copper hafnium phosphide (Cu2HfP2) in P-3m1, trigonal
functional: PBEsol
cell volume: 74.21 Å³
number of formula units Z: 1

orthorhombic Sr2Si in Pnma, orthorhombic
functional: PBE
cell volume (Z = 4): 402.5 Å³

InAlS3 in Pm-3m
functional: PBEsol
cell volume (5 atoms): 98.50 Å³

Na5As2H in R3m, rhombohedral
functional: PBEsol
cell volume (hexagonal axes, 24 atoms): 532.6 Å³

intermetallic Mg2RhIn3 in R-3m, rhombohedral
functional: rev-vdW-DF2
cell volume (hexagonal axes): 385.3 Å³
number of formula units Z: 3

lithium copper nitride (LiCuN) in Pmn2_1, orthorhombic
functional: PBEsol
cell volume: 62.14 Å³
number of atoms in the cell: 6
volume per atom: 10.36 Å³

lithium titanium chromium oxide (Li4TiCrO6) in C2, monoclinic
functional: PBE+U
cell volume: 213.4 Å³
number of formula units Z: 2
volume per atom: 8.890 Å³

lanthanum copper oxide (La3CuO6) in P2/m, monoclinic
functional: HSE06
cell volume (Z = 1): 147.8 Å³
volume per atom: 14.78 Å³

Sr2CdI6 in C2/m
functional: vdW-DF3-opt1
cell volume (18 atoms): 740.1 Å³

Cd2Sc2O5 in R3m
functional: r2SCAN
cell volume (hexagonal axes, Z = 3): 376.3 Å³
volume per atom: 13.94 Å³

HfZr2Co6Sn3 in Immm
functional: PET-OMat-S (machine-learned potential)
cell volume: 371.5 Å³
number of atoms in the cell: 24

intermetallic U2V in P6/mmm, hexagonal
functional: r2SCAN
cell volume (Z = 1): 51.15 Å³
volume per atom: 17.05 Å³

Hg2SO3F4 in P2_1/c, monoclinic
functional: HSE06+D3
cell volume: 559.6 Å³
number of atoms in the cell: 40

intermetallic SrNiZnAl2 in I4mm, tetragonal
functional: HSE06
cell volume: 195.8 Å³
number of formula units Z: 2

zirconium molybdenum nitride (Zr3MoN4) in P-6m2, hexagonal
functional: MACE-MPA-0 (machine-learned potential)
cell volume (8 atoms): 94.29 Å³

cesium sodium cadmium sulfide (CsNaCdS2) in P3m1, trigonal
functional: PBEsol
cell volume: 138.7 Å³
number of formula units Z: 1